Crystal, Space group, Theory, Result
C18H8N4Se2Te2, P-1, r2SCAN+rVV10, number of electrons in occupied 2p states per C atom 2.7; occupied C 2p band centre relative to EF -5.79 eV; number of electrons in occupied 1s states per H atom 0.6; occupied H 1s band centre relative to EF -7.14 eV; number of electrons in occupied 2p states per N atom 3.5; occupied N 2p band centre relative to EF -4.58 eV
sodium thallium palladium oxide (Na3Tl3PdO8), R-3m, r2SCAN meta-GGA, number of electrons in occupied 2p states per O atom 5.0; occupied O 2p band center relative to the valence band maximum -2.14 eV
Li2PbGeTe4, Cm, r2SCAN+rVV10, number of electrons in occupied 5s states per Te atom 1.8; occupied Te 5s band center relative to the valence band maximum -10.65 eV; number of electrons in occupied 5p states per Te atom 4.5; occupied Te 5p band center relative to the valence band maximum -2.05 eV
Sr2Mg12Ga7, P-3, r2SCAN meta-GGA, number of electrons in occupied 4s states per Ga atom 1.7; occupied Ga 4s band centre relative to EF -6.18 eV; number of electrons in occupied 4p states per Ga atom 3.6; occupied Ga 4p band centre relative to EF -1.87 eV